Calculated properties

Within Meep, on r2SCAN with the gap of HSE06, tetragonal Ta3Nb3V2Ir8Ge8 (P-4) is found to have a wire-grid transmittance T at λ = 365 nm of 57 %.